Calculated properties

Ge–Te–Se–S glass (24 at.% Ge, 6 at.% Te, 63 at.% Se and 7 at.% S) was studied in r²SCAN with HSE06's shift (remark: a learned potential made the glass; this method failed a lab check: Tauc gap, between like materials), where its computed band gap energy by the Tauc method equals 1.622 eV.
PuAuF6 [P-1, no. 2] was studied in r²SCAN shifted to the HSE06 gap, where its RI (long-wavelength limit) equals 1.85, its high-frequency dielectric constant ε∞ equals 3.41, its refractive index n (λ = 589 nm) equals 1.94, its birefringence in the long-wavelength limit equals 0.232, its birefringence value (Δn) at λ = 589 nm equals 0.358 and its E_onset (direct absorption, α = 1/μm) equals 2.53 eV.
Al2GeS4 [Cccm] was studied in r2SCAN meta-GGA, where its ⟨q_Bader⟩(Al) equals 2.35 e, its ⟨q_Bader⟩(Ge) equals 1.00 e and its ⟨q_Bader⟩(S) equals -1.42 e.
Within HSE06 hybrid DFT, N-site S in P4ON6 [Pnnm, no. 58] (8h site at (0.18, 0.88, 0.3)) is found to have an ε(+1/−1) − Ev of 3.29 eV and an Ec − ε(+1/−1) of 2.73 eV.
Pd3Ca2O8 [C2/m, no. 12] was studied in r2SCAN meta-GGA, where its shortest Pd–O distance equals 1.97 angstrom and its shortest Ca–O distance equals 2.27 angstrom.
the (010) Zn3Ni2Ca4 surface [C2/m, no. 12] (Zn3Ni2Ca4 termination above Zn3Ni2Ca4) was studied in r2SCAN meta-GGA, where its half the trace of the surface stress tensor (tensile positive) equals 0.7 N/m.
AlPtLi2 [F-43m, no. 216] was studied in r2SCAN meta-GGA (remark: doubtful), where its DOS within ~0.4 eV of EF equals 0.334 states/eV per atom.
La2OSe2 [Pnma, no. 62] was studied in r²SCAN+SOC, where its spin splitting of the valence band equals 0.00 meV, its spin-splitting parameter α of the valence band equals 0.00 eV Å, its conduction-band spin splitting Δc equals 0.00 meV and its k-linear conduction-band spin-splitting coefficient equals 0.00 eV Å.
Within r2SCAN meta-GGA, MnAuZn2 [F-43m] is found to have a volume magnetization μ0M of 0.76 T and a spin polarisation at the Fermi level of -25 %.
Within r2SCAN meta-GGA, GaCo3Sc4 [P4/mmm, no. 123] is found to have a CIE 1976 lightness of 72, a CIE 1976 a* coordinate of -2, a CIELAB b* of -3 and a CIELAB chroma C* of 3.
Within r²SCAN with HSE06 band edges, a PtSc/a-Al2O3 stack (remark: a learned potential made the glass; doubtful) is found to have a ΦBp of 4.66 eV.
Within band alignment in G0W0 (on r²SCAN's bands), the (10-11) Bi2SrO6 surface [P-31m, no. 162] is found to have a surface ionization energy (G0W0) of 8.67 eV and a surface G0W0 electron affinity of 5.56 eV.
Dilute N-site B in Ti7ZrN8 [Fm-3m, no. 225] was studied in r2SCAN meta-GGA (remark: with a chemical potential of -2.92 eV for the replaced atom), where its solution enthalpy referenced to the pure solute element equals -0.58 eV.
A randomly substituted solid solution of TiSSe [P-3m1, no. 164] was studied in r²SCAN+rVV10, where its average Ti–S nearest-neighbor distance equals 2.42 angstrom and its average Ti–Se nearest-neighbor distance equals 2.55 angstrom.
Within Boltzmann equation in r²SCAN+rVV10, CsTeSe3 [P2_1/c, no. 14] is found to have a relative coherence contribution to the lattice thermal conductivity at 300 K (BTE, r2SCAN) of 22.41 %, a ratio of largest to smallest principal lattice thermal conductivity at 300 K from the phonon Boltzmann equation at the r²SCAN level of 1.55, a worst-direction phonon thermal conductivity kph at 300 K (Boltzmann transport, r2SCAN) of 0.42 W/m·K, a ⟨Γ/ω⟩ (phonon BTE, r2SCAN, 300 K) of 3.85 % and an average lattice thermal conductivity at 300 K from the Boltzmann transport equation with r2SCAN of 0.54 W/m·K.
Within DFT-LDA, CuZnO2 [P4/mmm, no. 123] (remark: doubtful: it includes the strain energy of another functional's geometry) is found to have an energy of mixing ΔE_mix (reference states: ZnO and CuO, both in space group Fm-3m) of 1.600 meV per atom.